DFT results

orthorhombic TiNiSi (#62) was studied in r2SCAN+DMFT at 600 K with a fixed double counting, paramagnetic, where its paramagnet's gap by DMFT equals 0.0 eV, its largest instantaneous local moment along one axis by DMFT equals 1.60 μB and its paramagnet's largest lasting local moment along one axis by DMFT equals 0.10 μB.
Within PBEsol+DMFT at 600 K with a fixed double counting, paramagnetic, Ti15CrC16 (#229) (double counting: fixed, bands: pbesol, kelvin: 600) is found to have a paramagnet's gap by DMFT of 0.0 eV, a mass enhancement by DMFT of 1.49, an electronic heat capacity coefficient γ by DMFT, per formula unit of 38.5 mJ/(mol K²), a paramagnet's largest lasting local moment along one axis by DMFT of 1.11 μB and a largest instantaneous local moment along one axis by DMFT of 2.14 μB.
Within r2SCAN+DMFT at 600 K with a fixed double counting, paramagnetic, FeRhAl2 (#123) is found to have a paramagnet's gap by DMFT of 0.0 eV, a largest instantaneous local moment along one axis by DMFT of 1.68 μB and a paramagnet's largest lasting local moment along one axis by DMFT of 0.52 μB.
Mn3B (#82) (double counting: fixed, bands: pbesol, kelvin: 600) was studied in PBEsol+DMFT at 600 K with a fixed double counting, paramagnetic, where its paramagnet's gap by DMFT equals 0.0 eV, its mass enhancement by DMFT equals 2.18, its electronic heat capacity coefficient γ by DMFT, per formula unit equals 24.0 mJ/(mol K²), its lasting local moment by DMFT equals 0.99 μB and its largest instantaneous local moment along one axis by DMFT equals 2.30 μB.
TiNbMn4 (#186) (double counting: fixed, bands: r2scan, kelvin: 600) was studied in r2SCAN+DMFT at 600 K with a fixed double counting, paramagnetic, where its paramagnet's gap by DMFT equals 0.0 eV, its mass enhancement by DMFT equals 1.37, its electronic heat capacity coefficient γ by DMFT, per formula unit equals 28.7 mJ/(mol K²), its paramagnet's largest lasting local moment along one axis by DMFT equals 0.41 μB and its largest instantaneous local moment along one axis by DMFT equals 1.99 μB.
Within r2SCAN+DMFT at 600 K with a fixed double counting, paramagnetic, TiCN2 (#13) (double counting: fixed, bands: r2scan, kelvin: 600) is found to have a paramagnet's gap by DMFT of 0.0 eV, a mass enhancement by DMFT of 1.43, an electronic heat capacity coefficient γ by DMFT, per formula unit of 4.2 mJ/(mol K²), a paramagnet's largest lasting local moment along one axis by DMFT of 0.30 μB and a largest instantaneous local moment along one axis by DMFT of 1.58 μB.
NbFe4Si2 (#136) (double counting: fixed, bands: r2scan, kelvin: 600) was studied in r2SCAN+DMFT at 600 K with a fixed double counting, paramagnetic, where its paramagnet's gap by DMFT equals 0.0 eV, its paramagnet's largest lasting local moment along one axis by DMFT equals 0.80 μB and its largest instantaneous local moment along one axis by DMFT equals 1.88 μB.
Co4Sn (#87) (double counting: fixed, bands: r2scan, kelvin: 600) was studied in r2SCAN+DMFT at 600 K with a fixed double counting, paramagnetic, where its paramagnet's gap by DMFT equals 0.0 eV, its paramagnet's largest lasting local moment along one axis by DMFT equals 0.52 μB and its largest instantaneous local moment along one axis by DMFT equals 1.50 μB.
Within PBEsol+DMFT at 600 K with a fixed double counting, paramagnetic, Nb5Fe3 (#229) (double counting: fixed, bands: pbesol, kelvin: 600) is found to have a paramagnet's gap by DMFT of 0.0 eV, a mass enhancement by DMFT of 2.07, an electronic heat capacity coefficient γ by DMFT, per formula unit of 43.3 mJ/(mol K²), a paramagnet's largest lasting local moment along one axis by DMFT of 0.81 μB and a largest instantaneous local moment along one axis by DMFT of 1.92 μB.
Within r2SCAN+DMFT at 600 K with a fixed double counting, paramagnetic, Fe5Al3B2 (#127) is found to have a paramagnet's gap by DMFT of 0.0 eV, a largest instantaneous local moment along one axis by DMFT of 1.74 μB and a lasting local moment by DMFT of 0.63 μB.
Within PBEsol+DMFT at 600 K with a fixed double counting, paramagnetic, Mn4C3N (#215) (double counting: fixed, bands: pbesol, kelvin: 600) is found to have a paramagnet's gap by DMFT of 0.0 eV, a mass enhancement by DMFT of 3.50, an electronic heat capacity coefficient γ by DMFT, per formula unit of 164.2 mJ/(mol K²), a paramagnet's largest lasting local moment along one axis by DMFT of 1.37 μB and a largest instantaneous local moment along one axis by DMFT of 2.28 μB.
Li2Ni2Si (#166) was studied in r2SCAN+DMFT at 600 K with a fixed double counting, paramagnetic, where its paramagnet's gap by DMFT equals 0.0 eV, its mass enhancement by DMFT equals 1.16, its largest instantaneous local moment along one axis by DMFT equals 0.92 μB and its paramagnet's largest lasting local moment along one axis by DMFT equals 0.04 μB.
Within r2SCAN+DMFT at 600 K with a fixed double counting, paramagnetic, Co3Ga2Ge (#65) is found to have a paramagnet's gap by DMFT of 0.0 eV, an instantaneous local moment by DMFT of 1.377 μB and a lasting local moment by DMFT of 0.31 μB.
Within r2SCAN+DMFT at 600 K with a fixed double counting, paramagnetic, TiFe2ZnC2 (#194) (double counting: fixed, bands: r2scan, kelvin: 600) is found to have a paramagnet's gap by DMFT of 0.0 eV, a mass enhancement by DMFT of 1.50, an electronic heat capacity coefficient γ by DMFT, per formula unit of 23.9 mJ/(mol K²), a paramagnet's largest lasting local moment along one axis by DMFT of 0.40 μB and a largest instantaneous local moment along one axis by DMFT of 1.74 μB.
Within PBEsol+DMFT at 300 K with a fixed double counting, paramagnetic, Ta3Fe8Ga (#156) (double counting: fixed, bands: pbesol, kelvin: 300) is found to have a paramagnet's gap by DMFT of 0.0 eV, a mass enhancement by DMFT of 2.10, an electronic heat capacity coefficient γ by DMFT, per formula unit of 104.7 mJ/(mol K²), a paramagnet's largest lasting local moment along one axis by DMFT of 0.60 μB and a largest instantaneous local moment along one axis by DMFT of 1.97 μB.